Simulation summary

With GFN1-xTB (tight binding), we obtain for InGaAs<sub>2</sub> (No. 115) a volume of the unit cell of 201.5 Å³ and a number of formula units Z of 2.

Calculations on Zn<sub>2</sub>MgTe<sub>3</sub> (No. 44) with PET-OMAD-S+D3(BJ) (machine-learned potential) yield a volume of the unit cell of 343.2 Å³ and a number of atoms in the cell of 12.